Calculated properties

Calculations on CrFe3V4O16 in #5 with PBE+U yield a unit cell volume of 605.3 Å³ and a number of atoms in the cell of 48.

Calculations on NaPF6 in #225 with PBE0 yield a volume of the unit cell of 482.2 Å³, a number of formula units Z of 4 and a volume per atom of 15.07 Å³.

With r2SCAN+rVV10, we obtain for MoCoPd3P5 in #62 a unit cell volume (40 atoms) of 585.2 Å³.

Calculations on KY(TeO3)2 in Pnma with B3LYP yield a cell volume (Z = 4) of 762.4 Å³.

Calculations on VSbO4 in #65 with DFT-r2SCAN yield a volume of the conventional unit cell (12 atoms) of 132.0 Å³ and a volume per atom of 11.00 Å³.

Calculations on BaSe3 in #113 with DFT (LDA) yield a unit cell volume of 208.8 Å³ and a number of formula units Z of 2.

With DFT-r2SCAN, we obtain for Sc4ZrN4 in I4/m a unit cell volume of 232.7 Å³, a number of atoms in the cell of 18 and a volume per atom of 12.93 Å³.

With AM05, we obtain for LiSrRhF6 in #149 a cell volume (9 atoms) of 126.6 Å³ and a volume per atom of 14.06 Å³.

With DFT-r2SCAN, we obtain for Ba3V4Ag3 in #160 a volume of the unit cell (hexagonal axes, Z = 3) of 854.7 Å³ and a volume per atom of 28.49 Å³.

With DFT-PBEsol, we obtain for Hf3Mo2ReGe3 in #38 a unit cell volume of 297.4 Å³, a number of formula units Z of 2 and a volume per atom of 16.52 Å³.

With EAM (force field), we obtain for MoFe2Al in #139 (remark: doubtful) a conventional cell volume (Z = 2) of 109.3 Å³ and a volume per atom of 13.66 Å³.

Calculations on Nb6AlIr in Pm-3 with PW91 yield a cell volume V of 140.4 Å³, a number of atoms in the cell of 8 and a volume per atom of 17.55 Å³.